Mo6FeNi3N2 in P21
functional: DFT (r2SCAN)
Mo 4d electron count per atom (filled states): 5.1
occupied Mo 4d band center relative to the Fermi level: -3.03 eV
Fe 3d electron count per atom (filled states): 6.6
occupied Fe 3d band center relative to the Fermi level: -2.99 eV
Ni 3d electron count per atom (filled states): 8.8
occupied Ni 3d band center relative to the Fermi level: -2.04 eV

glassy Ta0.5Ti0.32Bi0.18O2.16
functional: r2SCAN+rVV10
remark: a learned potential made the glass; this method failed its lab check; its conductivities tend to be low
harmonic Allen-Feldman heat conductivity at 300 K: 0.730 W m⁻¹ K⁻¹
thermal diffusivity at 300 K: 0.314 mm²/s

Na2TiO2F in C2/m
functional: r2SCAN+U shifted to the HSE06 gap
refractive index extrapolated to infinite wavelength: 1.78
ε∞: 3.19
index of refraction at 589 nm: 1.86
long-wavelength refractive-index anisotropy: 0.142
optical birefringence at 589 nm: 0.248
direct-transition absorption onset at α = 1 × 10⁴ cm⁻¹: 2.51 eV

trigonal Ta2C(01-11)/tetragonal PdSe(110) interface
functional: r2SCAN+rVV10 with HSE06 band edges
remark: this method failed a lab check: a barrier's change between two metals on one substrate
barrier height ΦBn: 0.18 eV
barrier height ΦBp: 0.72 eV

Ba3InP3 in Cmce
functional: r2SCAN+rVV10
E_above_hull: 27 meV atom⁻¹
atomization energy per atom: 3.99 eV per atom
crystallographic density Dx: 4.58 g/cm³

zinc-blende gallium antimonide, biaxial ε∥ = +1.6%, (111) plane
functional: DFT-PBEsol
atomic volume: 29.2 Å3/atom

Ti2VC2 in C2/m
functional: DFT (r2SCAN)
net magnetization: 0.00 μB/atom

Sr3LaNi2O8 in Amm2
functional: r2SCAN+U
net magnetization: 0.07 μB/atom

BaAg2GeTe3S in P1
functional: r2SCAN+rVV10
mean Bader charge on silver atoms: 0.19 e
mean Bader charge on barium atoms: 1.46 e
mean Bader charge on germanium atoms: 0.70 e
mean Bader charge on tellurium atoms: -0.54 e
mean Bader charge on sulfur atoms: -0.91 e

Nb5N6 in P63/mcm, T = 600 K
functional: DFT (r2SCAN)
Λ_median of heat-carrying phonons: 13 nm
median heat-carrier speed: 3.4 km s⁻¹
κ-weighted median phonon relaxation time: 4.7 ps

HfO2(010) [Pbca]/rhombohedral ZnPdF6(01-12)
functional: r2SCAN+rVV10
ideal work of separation (W_sep): 1.54 J/m²
shortest distance across the interface: 1.93 Å
interfacial dipole energy: -1.17 eV

TlAgTe in Pnma, (1 0 0) surface, terminated by Te over Ag, from the bulk band edges
functional: r2SCAN+rVV10
conduction band minimum below the vacuum level: 4.22 eV

AcCu2GeSi in I4mm
functional: DFT (r2SCAN)
CIELAB lightness L*: 74
CIELAB a*: 0.00
color parameter b*: 0.00
chroma in the CIE L*a*b* colour space: 0.00

glassy Zr0.58Ta0.36Ti0.06O2.18
functional: r2SCAN+rVV10
remark: a learned potential made the glass
Cahill-Watson-Pohl minimum thermal conductivity at T = 300 K: 0.94 W m⁻¹ K⁻¹
Cahill–Pohl κ_min in the high-temperature limit: 1.0 W m⁻¹ K⁻¹
longitudinal sound speed cL: 4.99 km s⁻¹
shear wave velocity: 2.64 km s⁻¹

BaGd2Se4 in Pnma, T = 300 K
functional: r2SCAN+rVV10
median phonon group velocity (heat-carrying modes, minimum-κ direction): 1.2 km s⁻¹
κ-weighted median phonon lifetime for transport along the least conductive direction: 17 ps

InSe(0001) [P-6m2]/trigonal CaZn2P2(0001) interface
functional: r2SCAN+rVV10 with HSE06 band edges
valence band step from CaZn2P2 to InSe: -1.33 eV
conduction band step from CaZn2P2 to InSe: -1.72 eV